Calculations on Pr₅Ru₁₉P₁₂ (P6̄2m, hexagonal) with r²SCAN yield a Pr 5d orbital occupancy per atom of 2.3, a centre of gravity of the occupied Pr 5d states with respect to the Fermi energy of -2.78 eV, a Ru 4d orbital occupancy per atom of 7.4, a centre of gravity of the occupied Ru 4d states with respect to the Fermi energy of -2.54 eV, a P 3p orbital occupancy per atom of 3.3 and a centre of gravity of the occupied P 3p states with respect to the Fermi energy of -4.92 eV.